Calculated properties

[DFT (r2SCAN)] gallium tantalate (Pnc2): cell volume (12 atoms) = 128.4 Å³
[PET-OMat-S (machine-learned potential)] Ag2NiSn (Pmn21): cell volume (Z = 2) = 136.0 Å³
[DFT (r2SCAN)] SrPb3O4 (Pm-3m): cell volume = 140.5 Å³, number of atoms in the cell = 8
[DFT-PBE] MgZn2S3 (I-4m2): cell volume (Z = 2) = 255.8 Å³